[r2SCAN+rVV10] hexagonal close-packed lutetium: isotropic shear modulus = 37.2 GPa, isotropic Young's modulus = 89.2 GPa, isotropic Poisson's ratio = 0.199, elastic constant C11 = 102 GPa, elastic constant C12 = 34.4 GPa, elastic constant C13 = 17.4 GPa [lab value: shear modulus = 27.2 GPa (hcp), Young's modulus = 68.4 GPa (hcp), Poisson's ratio = 0.261 (hcp), C11 = 86.23 GPa (hcp, single crystal, 300 K), C12 = 32 GPa (hcp, single crystal, 300 K, adiabatic), C13 = 28 GPa (hcp, single crystal, 300 K, adiabatic)]
[r2SCAN shifted to the HSE06 gap] GeP₂Sr in C2/c, no. 15: calculated onset above band gap = 0.41 eV, onset of direct absorption at 10 per μm = 2.56 eV, direct absorption at 589 nm = 2.1 per μm, efficiency of an ideal solar cell 0.5 μm thick by direct absorption = 18.9 %
[r2SCAN meta-GGA] Nb3Fe2CoB in Fd-3m: shear modulus = 88 GPa, Young's modulus = 228 GPa
[r2SCAN+U] Ca₂Mn₉O₁₃ in P-1, no. 2: formation energy = -2.22 eV per atom